DFT results

We ran DFT-r2SCAN on orthorhombic Cs₂Li₃InO₄ (space group Ibam) and found that its total magnetic moment per formula unit is 0.00 μB.
We ran DFT-r2SCAN on RhIrO4 (space group Cmm2) (remark: the magnetic order is undecided) and found that its total magnetic moment per formula unit is 0.34 μB.